Calculated properties

| crystal | space group | case | method | remark | formation energy per atom [eV/atom] |
|---|---|---|---|---|---|
| Cu3Pb | Pmmn | - | MS-PBEl | doubtful: it includes the strain energy of another functional's geometry | 0.16 |
| cubic perovskite cesium tin trichloride | - | - | HSE06+D3 | - | -1.64 |
| Ca4AuSn8 | Pmm2 | - | r²SCAN | - | -0.45 |
| ScTa3Fe7Ni | P3m1 | - | r²SCAN | - | -0.10 |
| La6N2Se3S | C2 | - | HSE | - | -1.89 |
| Ce3Br7Cl | P3m1 | - | r2SCAN+rVV10 | - | -2.11 |
| C9H6O4Zn | P2_1/c | - | r2SCAN+rVV10 | - | -0.49 |
| Li2MnGe3O8 | R-3m | - | r2SCAN+U | - | -2.04 |
| CaLaPt8B2 | P6/mmm | - | r²SCAN | - | -0.77 |
| MnFeNi4GaSi | P4mm | periodic 2/2 multilayer | r²SCAN | doubtful: it relaxed to a cell whose proportions differ from the given one's by over 8% | -0.35 |
| AlIn2GaO4F4 | Cm | - | GGA-PBEsol | - | -2.22 |
| V10Re3Fe3Sb2 | Pmm2 | - | r²SCAN | - | -0.22 |
| MoNbAl2 | P4/mmm | - | MS1 | - | -0.20 |
| LaAgOS | P4/nmm | - | r²SCAN | - | -2.23 |
| TiVO4 | C2/m | - | r2SCAN-L | doubtful: it includes the strain energy of another functional's geometry | -2.91 |
| Nb2Rh2AlSb | I-42d | - | r²SCAN | - | -0.64 |